- Bi2GaSbTe6 (#8): PET-OMat-S (machine-learned potential) (remark: doubtful: it includes the strain energy of another functional's geometry) E − E(Pm order, 30% unlike pairs) -1.034 meV/atom